crystal & symmetry & functional & spin splitting of the valence band [meV] & valence-band spin-splitting coefficient α [eV Å] & conduction-electron spin splitting [meV] & conduction-band spin-splitting coefficient α [eV Å] \\
\hline
La₃BiS₆ & R-3 & r2SCAN + SOC & 0.00 & 0.00 & 0.00 & 0.00 \\
CsAg2GaF6 & R-3 & r2SCAN + SOC & 0.00 & 0.00 & 0.00 & 0.00 \\